Computed values

When Sr4RhCl3 in P2/c is calculated with r²SCAN+rVV10, the unit cell volume is 488.5 Å³ and the number of formula units Z is 2.
When bcc Sc is calculated with DFT-PBE, the unit cell volume is 49.80 Å³, the number of atoms in the cell is 2 and the volume per atom is 24.90 Å³.
We ran DFT-HSE06 on K2NaI2Br in Immm and found that its unit-cell volume is 472.9 Å³ and its number of atoms in the cell is 12.
When wurtzite ZnS in P63mc is calculated with DFT-PBEsol, the cell volume V (4 atoms) is 76.69 Å³ and the volume per atom is 19.17 Å³.
When Pu2Au2In in P4/mbm is calculated with PBEsol+D3(BJ) (remark: not the ground state), the volume of the unit cell is 221.6 Å³, the number of atoms in the cell is 10 and the volume per atom is 22.16 Å³.
When marcasite FeTe2 in Pnnm is calculated with PET-OMat-S (machine-learned potential), the conventional cell volume is 127.6 Å³ and the number of atoms in the cell is 6.
When wolframite-type MgMoO4 is calculated with DFT-PBEsol, the volume of the conventional unit cell is 130.1 Å³ and the number of atoms in the cell is 12.
We ran MACE-MPA-0 (machine-learned potential) on RuCuAl4 in R-3m and found that its unit-cell volume (hexagonal axes) is 300.5 Å³ and its number of formula units Z is 3.